[r2SCAN] tetragonal RuO₂ (space group No. 136): mean linear thermal expansion (1000 K) = 6.6 ppm/K, mean linear thermal expansion (1300 K) = 6.7 ppm/K
[r2SCAN] WC-type MoN: mean linear thermal expansion (100 K) = 3.2 ppm/K, mean linear thermal expansion (200 K) = 6.4 ppm/K, mean linear thermal expansion (300 K) = 7.8 ppm/K, mean linear thermal expansion (400 K) = 8.5 ppm/K, mean linear thermal expansion (500 K) = 8.8 ppm/K, mean linear thermal expansion (700 K) = 9.2 ppm/K
[r2SCAN] CsCl-type RhAl: mean linear thermal expansion (100 K) = 4.2 ppm/K, mean linear thermal expansion (200 K) = 7.5 ppm/K, mean linear thermal expansion (300 K) = 8.6 ppm/K, mean linear thermal expansion (400 K) = 9.1 ppm/K, mean linear thermal expansion (500 K) = 9.3 ppm/K, mean linear thermal expansion (700 K) = 9.6 ppm/K
[r2SCAN] trigonal Ba₂H₃Br (space group No. 164): mean linear thermal expansion (100 K) = 17.1 ppm/K, mean linear thermal expansion (200 K) = 21.0 ppm/K, mean linear thermal expansion (300 K) = 24.0 ppm/K, mean linear thermal expansion (400 K) = 26.0 ppm/K, mean linear thermal expansion (500 K) = 27.0 ppm/K